- beta-PtO2 (110) surface (space group No. 58), 9.5-Å-thick slab: HSE12 (remark: doubtful: it includes the strain energy of another functional's geometry) surface energy 1.93 J/m2
- melt-quenched amorphous Al–N (50 at.% Al and 50 at.% N), F_N center: HSE06 (remark: this method failed its lab check in oxides; a learned potential made the glass; the carrier often lies away from the defect) standard deviation over sites of the transition level above valence band (+2/+1) 0.36 eV, standard deviation over sites of the transition level above valence band (+1/0) 0.37 eV, standard deviation over sites of the transition level above valence band (+2/0) 0.32 eV
- ordered MnAs1.5P2.5 (space group No. 1): HSE06 volume 15.5 Å³/atom
- Pca21 HfO2(100) on P2/c ScTaO4(010): r2SCAN+rVV10 work of separation 2.68 J/m², shortest distance across 2.07 Å, interface dipole 0.916 eV
- cubic perovskite BaZrO3, XPS Zr 3d5/2 signal: HSE06 binding energy from the valence band top 177.64 eV
- Ti2CoIr2CuGa2 (space group No. 115): r2SCAN resistivity times mean free path along worst axis 14.6 ×10⁻¹⁶ Ω m²
- CaCu3Ti4O12 (110) surface (space group No. 204), top layer 2 O, then O, from the bulk band edges: HSE06 surface electron affinity 4.23 eV
- AuScS2 (space group No. 166): PBEsol static dielectric constant 13.9
- NpP2 (space group No. 129): PBEsol lowest optical phonon at the zone centre (negative if imaginary) 77.42 cm⁻¹
- rhombohedral CrBr3: r2SCAN+U+rVV10 hole mass (in the ab plane) 5.2 m_e, hole mass (along c) 5.1 m_e
- Sc8CuAg2 (space group C2/m): r2SCAN field gradient Vzz (Cu) -1.69 ×10²¹ V/m², field gradient's asymmetry (Cu) 0.59, quadrupole coupling size (Cu) 9.02 MHz, highest NQR line (Cu) 4.77 MHz, field gradient Vzz (Ag) -9.07 ×10²¹ V/m², field gradient's asymmetry (Ag) 0.40
- Na2MoO3 (space group No. 2): r2SCAN+U density 4.49 g/cm³, energy above competing phases 3 meV/atom
- Mg6Al7 (space group No. 166): r2SCAN resistivity rise at 300 K 0.38 % per K, resistivity at 77 K 1.2 μΩ cm, resistivity of 8nm wire along best of three axes at 300 K 18 μΩ cm, current weighted mean free path at 300 K 12 nm, Drude lifetime at 300 K 12 fs, electronic thermal conductivity by Wiedemann Franz at 300 K 76 W/(m K)
- Au(111) bonded to BaSO4(001): r2SCAN+rVV10 with HSE06 band edges electron barrier 4.84 eV
- MnFeRu2Ga2 (11-20) surface (space group No. 164): r2SCAN work function 4.67 eV
- Tl2Sc2SnSe6 (space group C2/m), 119Sn Mössbauer spectrum: r2SCAN+rVV10 isomer shift against CaSnO3 or SnO2 (Sn) 1.38 mm/s, quadrupole splitting (Sn) 0.25 mm/s, field gradient Vzz (Sn) -2.92 ×10²¹ V/m², field gradient's asymmetry (Sn) 0.50
- c-BN, (C_B–S_N) defect complex: HSE06 (remark: C_B–S_N(-2) can rearrange into a lower defect; C_B–S_N(-2) has rearranged away from the named sites; C_B–S_N can rearrange into a lower defect; shallow levels aren't counted) lowest stable charge -2 e
- Sc2S3 (space group No. 12), S_i center, under the most favorable growth conditions for the defect: r2SCAN with HSE06 band edges formation energy with Fermi level in mid gap 1.30 eV
- SnSe2 (space group No. 166), electron transport: r2SCAN + spin-orbit coupling (remark: The undoped crystal's own electrons and holes change the coefficient by 10 μV/K or more up to 10¹⁸ per cm³ at 600 K and up to 10¹⁹ at 900 K, and the second set's often at heavier doping and lower temperature too. Those values hang on the gap, and on giving electrons and holes the same relaxation time. r2SCAN usually makes a gap too narrow. HSE06 gives these bands a gap of 0.95 eV) Seebeck coefficient at 300 K (doping 1e+18 per cm³) -463 μV/K, Seebeck coefficient at 300 K (doping 1e+19 per cm³) -269 μV/K, Seebeck coefficient at 300 K (doping 1e+20 per cm³) -102 μV/K, Seebeck coefficient at 300 K (doping 1e+21 per cm³) -25 μV/K
- GdGaGe2O7 (space group No. 14), temperature: 300 K: r2SCAN cubic forces at classical thermal displacements percent of harmonic 14, four phonon percent of heat carrying phonons scattering 5, tunnelling percent of conductivity 11
- Sr2BiNbO6 (space group No. 12): PBEsol formation energy -2.58 eV/atom
- La2SiO5 (space group P21/c): r2SCAN+U ΔSCF, scaled to measurement estimated energy of Ce³⁺'s lowest 4f-5d absorption 3.45 eV
- La2ZnCrO6 (space group P-1): r2SCAN+U and HSE06 strongest infrared line 235 cm-1, strongest infrared line's intensity 1351 km/mol, total infrared intensity 11416 km/mol, highest polar longitudinal frequency 713 cm-1
- C4H12N6 (space group No. 14): r2SCAN+rVV10 nearest neighbours (H–N) 1.03 Å, nearest neighbours (C–H) 1.09 Å, nearest neighbours (C–N) 1.44 Å
- AgH (space group No. 194): PET-OMAD-S (machine-learned potential) lowest optical phonon at the zone centre (negative if imaginary) -751.1 cm⁻¹
- thoreaulite (SnTa2O6), F_O center, 8f site at (0.07, 0.08, 0.59), most favorable growth conditions for the defect: r2SCAN with HSE06 band edges (remark: further charges may be stable) formation energy with Fermi level at valence band top (charge +1) -1.18 eV, formation energy with Fermi level at valence band top (charge 0) 1.43 eV
- Sr4CaS5 (space group I4/mmm): PBEsol lowest optical phonon at the zone centre (negative if imaginary) 53.72 cm⁻¹, mean electronic relative permittivity 4.917, mean lattice thermal conductivity at 300 K 7.829 W/(m K), lattice thermal conductivity across the c axis at 300 K 8.811 W/(m K), mean lattice thermal conductivity at 300 K with a single isotope of each element 7.893 W/(m K), long-wavelength refractive index (mean over directions) 2.217
- SrMgAgZn2 (space group No. 44): r2SCAN colour CIELAB (L*) 89, colour CIELAB (a*) 5, colour CIELAB (b*) 9, colour CIELAB (C*) 10
- Pd6InSb (space group No. 123): r2SCAN quadrupole coupling size (Sb) 2.66 MHz, highest NQR line (Sb) 0.799 MHz
- YRhAl (space group Pnma): r2SCAN resistivity at 300 K (a) 40 μΩ cm, resistivity at 300 K (b) 29 μΩ cm, resistivity at 300 K (c) 140 μΩ cm
- Sr2GeSbTe5 (space group Cmc21): r2SCAN+rVV10 states at the Fermi level 0.18 per eV per atom
- CdZnGe2P4 (space group No. 82): r2SCANh volume 21.1 Å³/atom